Simulation summary

Q: What does DFT (PBE) give for Ca2TiMoO6 in Fm-3m, cubic?
A: The cell volume V is 481.9 Å³ and the number of formula units Z is 4.

Q: What does r2SCAN+rVV10 give for NdHf3S6 in C2/m, monoclinic?
A: The unit cell volume is 443.2 Å³ and the number of formula units Z is 2.

Q: What does r2SCAN meta-GGA give for FrCs3Cl4 in Cmmm?
A: The unit cell volume (Z = 2) is 699.7 Å³.

Q: What does PET-OMat-S (machine-learned potential) give for Ti2Pt2CoCu3 in Pm, monoclinic?
A: The cell volume (Z = 1) is 108.5 Å³.

Q: What does r2SCAN meta-GGA give for Ba2BP2 in C2/m?
A: The volume of the conventional unit cell (20 atoms) is 637.8 Å³.

Q: What does r2SCAN meta-GGA give for A15 Nb3Ge?
A: The conventional cell volume (8 atoms) is 136.3 Å³.

Task: estimate the DFT (PBEsol) result for CsRb2TlCl4 in I4/mmm, tetragonal.
Answer: unit cell volume (Z = 2) 570.5 Å³

Q: What does r2SCAN+D3(BJ) give for C6H9TlF3NO in P21/c, monoclinic?
A: The unit-cell volume is 820.1 Å³ and the number of atoms in the cell is 84.

Task: estimate the r2SCAN meta-GGA result for K2Am2Ti3O10 in Fmm2, orthorhombic.
Answer: unit cell volume (68 atoms) 881.3 Å³

Task: estimate the HISS result for MgYScAl in F-43m, cubic.
Answer: unit cell volume 363.6 Å³, number of atoms in the cell 16 and volume per atom 22.72 Å³

Task: estimate the DFT (PBE) result for AlGa2Sb3 in Imm2.
Answer: unit cell volume 360.8 Å³, number of formula units Z 2 and volume per atom 30.07 Å³

Task: estimate the PET-OMAD-S (machine-learned potential) result for HfZrSc2Ga4Sb4 in I4mm, tetragonal.
Answer: cell volume (24 atoms) 505.9 Å³ and volume per atom 21.08 Å³

Task: estimate the CHGNet 0.3.0 (machine-learned potential) result for ZrSiC2 in R3m.
Answer: cell volume V (hexagonal axes) 316.6 Å³ and number of atoms in the cell 24

Task: estimate the r2SCAN meta-GGA result for Gd3NbO7 in Pnma, orthorhombic.
Answer: unit cell volume (44 atoms) 602.4 Å³ and volume per atom 13.69 Å³

Task: estimate the r2SCAN meta-GGA result for TmMo2O7F in P2/c, monoclinic.
Answer: volume of the conventional unit cell (Z = 2) 309.5 Å³

Task: estimate the r2SCAN meta-GGA result for Y3O3(BO3) in Cmc21, orthorhombic.
Answer: cell volume 502.8 Å³ and number of formula units Z 4

Task: estimate the r2SCAN+D3(BJ) result for LaSc2F3At6 in Cm.
Answer: cell volume 695.0 Å³, number of formula units Z 2 and volume per atom 28.96 Å³

Task: estimate the r2SCAN meta-GGA result for demicheleite-(I) (BiSI) in Pnma, orthorhombic.
Answer: conventional cell volume (12 atoms) 393.0 Å³

Task: estimate the DFT-LDA result for HfVGe2 in Imm2.
Answer: volume of the conventional unit cell (Z = 2) 135.7 Å³

Task: estimate the r2SCAN meta-GGA result for YV2Al20 in Fd-3m, cubic.
Answer: volume of the unit cell 2984 Å³, number of atoms in the cell 184 and volume per atom 16.22 Å³

Q: What does GFN1-xTB (tight binding) give for epsilon-Ti2N?
A: The volume of the conventional unit cell (6 atoms) is 73.87 Å³ and the volume per atom is 12.31 Å³.

Task: estimate the r2SCAN+rVV10 result for PbSn2F6 in P-1, triclinic.
Answer: unit cell volume (Z = 1) 150.1 Å³

Task: estimate the r2SCAN+SOC result for Cd3PbSTe3 in P3m1.
Answer: cell volume V (8 atoms) 280.2 Å³

Task: estimate the r2SCAN meta-GGA result for Pr5Si4 in P41212.
Answer: unit cell volume 975.2 Å³ and number of atoms in the cell 36